r²SCAN gives K₂CeAs₂O₆ (P3̄m1) a field gradient Vzz (K) of 0.80 ×10²¹ V/m², a field gradient's asymmetry (K) of 0.01, a quadrupole coupling size (K) of 1.16 MHz, a highest NQR line (K) of 0.580 MHz, a field gradient Vzz (Ce) of 6.54 ×10²¹ V/m² and a field gradient's asymmetry (Ce) of 0.00.